Simulation summary

Within r²SCAN+rVV10, trigonal Cu1 P1 S1 Si1 (space group No. 156) is found to have a ρ_calc of 3.66 g/cm^3 and a cohesive energy per atom of 4.30 eV per atom.

AgIn3As2Se2 (space group P-4m2) was studied in r²SCAN+rVV10, where its DOS-weighted average phonon frequency ωav equals 134 cm⁻¹, its Debye temperature θD from the average phonon frequency equals 258 K, its width of the largest phonon bandgap equals 0 cm⁻¹, its zero-point vibrational energy equals 25.0 meV/atom and its specific heat at constant volume at 298 K equals 0.251 J g⁻¹ K⁻¹.

tetragonal As4 Mg1 (space group No. 92) was studied in r²SCAN+SOC (remark: The undoped crystal's own electrons and holes change the coefficient by 10 μV/K or more up to 10¹⁸ per cm³ at 900 K, and the second set's often at heavier doping and lower temperature too. Those values hang on the gap, and on giving electrons and holes the same relaxation time. r2SCAN usually makes a gap too narrow. HSE06 gives these bands a gap of 1.45 eV), where its ratio of a-axis electrical conductivity to relaxation time at 600 K without doping equals 0.00015 ×10¹⁸ per Ω m s, its ratio of a-axis electrical conductivity to relaxation time at 900 K without doping equals 0.012 ×10¹⁸ per Ω m s, its c-axis electrical conductivity per relaxation time σ/τ of the undoped material at 600 K equals 0.00013 ×10¹⁸ per Ω m s and its c-axis electrical conductivity per relaxation time σ/τ of the undoped material at 900 K equals 0.0083 ×10¹⁸ per Ω m s.

Within PET-OMAD-S (machine-learned potential), rhombohedral C3 Ge5 (space group No. 160) (remark: without LO-TO splitting) is found to have a highest optical phonon frequency at Γ of 915 cm⁻¹.

monoclinic Cd1 Cu2 S1 Sn1 Te3 (space group No. 8) was studied in DFT (PBEsol), where its bulk modulus B0 equals 56 GPa.

Within r2SCAN meta-GGA, rhombohedral O12 Se1 Y6 (space group No. 148) (at 600 K) is found to have a grain-interior phonon thermal conductivity parallel to a at 100 nm grain size of 2.3 W/m-K, an intragrain lattice thermal conductivity along b for a grain size of 100 nm of 2.3 W/m-K and a lattice thermal conductivity along the c axis within a single 100 nm grain of 2.7 W/m-K.

BaIn4Se7 (space group Pmn21) was studied in HSE06 hybrid DFT, where its calculated min. direct gap equals 2.08 eV.

When SnS2 (berndtite, P-3m1) is measured, the bulk modulus is 29 GPa (single crystal, linear P-V fit to 5 GPa, static compression). Within r2SCAN meta-GGA, cubic SnS2 (tin disulfide) (space group No. 227) is found to have a pressure coefficient of the highest-frequency mode of 4.2 cm-1/GPa, a Grueneisen coefficient of the highest-lying vibrational mode of 0.58, a γ_min for phonon modes with ω ≥ 50 cm-1 of -0.4 and a K of 45 GPa.